r2SCAN meta-GGA gives Au3CuSn3 (R-3) a volume of the conventional unit cell (hexagonal axes, Z = 6) of 929.5 Å³.
HSE06+D3 gives InGaSSe (P63mc) a volume of the conventional unit cell of 207.2 Å³ and a number of formula units Z of 2.
r2SCAN+D3(BJ) gives Sc2GeAt2 (R-3m) a volume of the conventional unit cell (hexagonal axes, Z = 3) of 445.6 Å³ and a volume per atom of 29.71 Å³.
SevenNet-0 (machine-learned potential) predicts that Ga6S2OSe6 (Imm2) has a volume of the conventional unit cell (30 atoms) of 735.0 Å³.
DFT (PBE) predicts that ordered Ge0.5Si0.5O2 (P-6m2) has a volume of the conventional unit cell of 230.5 Å³ and a number of atoms in the cell of 12.
SevenNet-0 (machine-learned potential) predicts that HfWO5 (I4mm) has a volume of the conventional unit cell (Z = 2) of 276.3 Å³.
optB88-vdW predicts that Hg5Cu (P4/mmm) has a volume of the conventional unit cell (6 atoms) of 141.1 Å³.
DFT (PBEsol) predicts that ZrNbN2 (Pmma) has a volume of the conventional unit cell (8 atoms) of 88.56 Å³.
r2SCAN meta-GGA predicts that PbHg2S3 (Cc) has a volume of the conventional unit cell (24 atoms) of 662.6 Å³ and a volume per atom of 27.61 Å³.
r2SCAN meta-GGA gives Ba3PtO4 (I4/mmm) a volume of the conventional unit cell (16 atoms) of 291.4 Å³.
r2SCAN+rVV10 predicts that Se11S (P2) has a volume of the conventional unit cell (Z = 1) of 319.9 Å³ and a volume per atom of 26.66 Å³.
MACE-MPA-0 (machine-learned potential) gives La3Al3N2O6 (Cm) a volume of the conventional unit cell (28 atoms) of 430.5 Å³.